Calculated properties

DFT-HSE06 gives the In–Zn complex (In_Ga–Zn_Ga) in beta-Ga2O3 a pairing energy for In_Ga^0 + Zn_Ga^+1 → (In_Ga-Zn_Ga)^+1 (positive means attraction) of -0.06 eV, a pairing energy for In_Ga^0 + Zn_Ga^0 → (In_Ga-Zn_Ga)^0 (positive means attraction) of -0.03 eV and a pairing energy for In_Ga^0 + Zn_Ga^-1 → (In_Ga-Zn_Ga)^-1 (positive means attraction) of 0.01 eV.
PBE0 predicts that the Lu–Sr complex (Lu_Hf–Sr_Hf) in monoclinic HfO2 [P2_1/c] has a pairing energy for Lu_Hf^-1 + Sr_Hf^-2 → (Lu_Hf-Sr_Hf)^-3 (positive means attraction) of -0.37 eV.